DFT results

Formula; Symmetry; System; Method; Remark; Result
Sb4S3; R-3m; (0001) biaxial strain, ε = -2%; LDA; doubtful: it relaxed to a cell whose proportions differ from the given one's by over 8%; "total energy per atom referenced to zero strain 6.323 meV atom⁻¹; average in-plane stress (tensile positive) -2.048 GPa"
SrO2; Cmcm; (001) biaxial strain, ε = +2%; PBEsol; -; "total energy per atom referenced to zero strain 5.262 meV atom⁻¹; average in-plane stress (tensile positive) 2.326 GPa"
ThCr2Si2-type LaNi2As2; -; under biaxial strain of +1.5% in the (001) plane, other dimensions fixed; PET-MAD-S 1.6 (machine-learned potential); -; "total energy per atom referenced to zero strain 5.624 meV atom⁻¹; average in-plane stress (tensile positive) 3.373 GPa"
ZrPtGe; F-43m; -1.5% biaxial strain in the (001) plane; r2SCAN; -; "total energy per atom referenced to zero strain 6.005 meV atom⁻¹; average in-plane stress (tensile positive) -3.248 GPa"
In2Al4P3Sb3; P3m1; under biaxial strain of -3% in the (11-20) plane, other dimensions fixed; MACE-MPA-0 (machine-learned potential); -; "total energy per atom referenced to zero strain 23.32 meV atom⁻¹; average in-plane stress (tensile positive) -5.004 GPa"
TiPtSi; F-43m; (001) biaxial strain, ε = +1%; PBEsol; -; "total energy per atom referenced to zero strain 2.138 meV atom⁻¹; average in-plane stress (tensile positive) 2.169 GPa"
Cu2CdGeTe4; I-42m; +1.5% shear strain between [110] and [001]; PET-MAD-S 1.6+D3(BJ) (machine-learned potential); -; "total energy per atom referenced to zero strain 0.578 meV atom⁻¹; shear stress 0.430 GPa"
Sc6As4TeS; C2/m; uniaxial [001] strain of +2%, laterally clamped; PET-MAD-S 1.6 (machine-learned potential); -; "total energy per atom referenced to zero strain 3.891 meV atom⁻¹; σ (uniaxial, tension positive) 2.924 GPa"
Ba2ZrTiN4; P4mm; (001) biaxial strain, ε = +1.2%; r2SCAN; -; "total energy per atom referenced to zero strain 3.285 meV atom⁻¹; average in-plane stress (tensile positive) 2.558 GPa"
TiWAlC; P-6m2; under uniaxial strain of -1% in the [1-100] direction; PET-MAD-S 1.6 (machine-learned potential); -; "total energy per atom referenced to zero strain 1.218 meV atom⁻¹; σ (uniaxial, tension positive) -2.877 GPa"
Al3PAs2; I-4m2; +1.6% biaxial strain in the (110) plane; r2SCAN; -; "total energy per atom referenced to zero strain 4.300 meV atom⁻¹; average in-plane stress (tensile positive) 1.928 GPa"
TiIrZnAl; F-43m; under uniaxial strain of -1% in the [111] direction; PET-OMat-S (machine-learned potential); -; "total energy per atom referenced to zero strain 1.235 meV atom⁻¹; σ (uniaxial, tension positive) -2.742 GPa"
α-Sn; Fd-3m; +3% biaxial strain in the (001) plane; GFN1-xTB (tight binding); -; "total energy per atom referenced to zero strain 11.07 meV atom⁻¹; average in-plane stress (tensile positive) 1.679 GPa"
ordered Cd0.2Mg0.8O; I-4m2; strained +6.75% in shear between [001] and [100]; PBEsol; -; "total energy per atom referenced to zero strain 10.57 meV atom⁻¹; shear stress 3.985 GPa"
2H-YCuO2; -; under uniaxial strain of +0.8% in the [0001] direction; PBEsol; -; "total energy per atom referenced to zero strain 0.652 meV atom⁻¹; σ (uniaxial, tension positive) 1.744 GPa"
HgMoO4; C2/c; (100) biaxial strain, ε = +1.2%; vdW-DF3-opt1; -; "total energy per atom referenced to zero strain 0.864 meV atom⁻¹; average in-plane stress (tensile positive) 0.998 GPa"
Pb3S2Se; C2/c; (001) biaxial strain, ε = -0.8%; PET-OMat-S (machine-learned potential); -; "total energy per atom referenced to zero strain 0.683 meV atom⁻¹; average in-plane stress (tensile positive) -0.497 GPa"
C5Cl3MnO5Sn; P2_1/c; under biaxial strain of +2% in the (001) plane, other dimensions fixed; rVV10; -; "total energy per atom referenced to zero strain 1.102 meV atom⁻¹; average in-plane stress (tensile positive) 0.420 GPa"
PbCO2Cl; C2/m; (010) biaxial strain, ε = +1%; PBEsol; -; "total energy per atom referenced to zero strain 0.774 meV atom⁻¹; average in-plane stress (tensile positive) 0.739 GPa"
Li2O; P42/mnm; +2% biaxial strain in the (001) plane; PET-OMAD-S (machine-learned potential); -; "total energy per atom referenced to zero strain 3.025 meV atom⁻¹; average in-plane stress (tensile positive) 2.517 GPa"
Sn3Ge2Si7; P3m1; (11-20) biaxial strain, ε = -2%; MACE-MPA-0 (machine-learned potential); -; "total energy per atom referenced to zero strain 7.908 meV atom⁻¹; average in-plane stress (tensile positive) -2.607 GPa"
CaMgAgY; F-43m; +3.6% uniaxial strain along [110], other dimensions held; PET-OMat-S (machine-learned potential); -; "total energy per atom referenced to zero strain 6.761 meV atom⁻¹; σ (uniaxial, tension positive) 2.217 GPa"
InGa3N4; R3m; +3% shear strain between [0001] and [1-100]; GFN1-xTB (tight binding); -; "total energy per atom referenced to zero strain 1.604 meV atom⁻¹; shear stress 1.240 GPa"
Au3InBi; P3m1; under biaxial strain of +3% in the (0001) plane, other dimensions fixed; PET-OMat-S (machine-learned potential); -; "total energy per atom referenced to zero strain 16.98 meV atom⁻¹; average in-plane stress (tensile positive) 3.436 GPa"